1. tetragonal ordered NbCu2Al0.75Ga0.25 (I4/mmm, no. 139): r²SCAN N(E) within ~0.4 eV of EF 0.509 states/eV per atom, excess enthalpy over a mechanical mixture of P4/mmm NbCu2Al and P4/mmm NbCu2Ga -0.511 meV per atom
2. Sr2Cu4GeAs3 (P-4m2), neutral As interstitial, 30-atom cell: MS-B86bl N(E) within ~0.4 eV of EF 0.338 states/eV per atom
3. rhombohedral Zr2FeZn3 (R-3m, no. 166): LDA N(E) within ~0.4 eV of EF 1.025 states/eV per atom, largest atomic spin magnetic moment 0.978 μ_B
4. triclinic ScICl (P1, no. 1), P1-type ordering: rev-vdW-DF2 (remark: doubtful: the cells may differ in a second way, such as a distortion that only some of them made, so their differences needn't come from the stated change) N(E) within ~0.4 eV of EF 0.703 states/eV per atom, energy difference ΔE with respect to the C2/m ordered configuration 5.131 meV per atom
5. hexagonal ordered V2Al0.5In0.5C (P-6m2, no. 187), m/n superlattice, m = 1, n = 1: BEEF-vdW N(E) within ~0.4 eV of EF 0.656 states/eV per atom
6. ScNiZn3 (Pm-3m): HSE N(E) within ~0.4 eV of EF 0.431 states/eV per atom
7. rhombohedral Ca2Pd3Bi (R-3m, no. 166), strontium atom occupying a calcium lattice site, 25% Sr doping: r2SCAN+SOC N(E) within ~0.4 eV of EF 0.435 states/eV per atom
8. tetragonal Ba2YFe3O8 (P4/mmm, no. 123), (100) in-plane biaxial strain of -1.5%: r²SCAN N(E) within ~0.4 eV of EF 0.187 states/eV per atom, spin polarization around the Fermi energy -48.49 %, largest atomic spin magnetic moment 4.030 μ_B, strain-induced change in total energy 3.108 meV per atom, mean in-plane stress σ∥ (positive = tensile) -2.915 GPa; vs measured: unstrained Ba2YFe3O8 (P4/mmm): ordered moment 3.8 μB (for Fe, 10 K, neutron diffraction)
9. monoclinic WMo8Pt3 (P2/m, no. 10): SG4 N(E) within ~0.4 eV of EF 0.852 states/eV per atom
10. cubic MgScNiCu (F-43m, no. 216): GGA-PBEsol N(E) within ~0.4 eV of EF 0.655 states/eV per atom
11. trigonal La3Pd2NiSn3 (P31m, no. 157): HISS N(E) within ~0.4 eV of EF 0.256 states/eV per atom
12. Y2ZnSb4 (P-4m2): N12 N(E) within ~0.4 eV of EF 0.310 states/eV per atom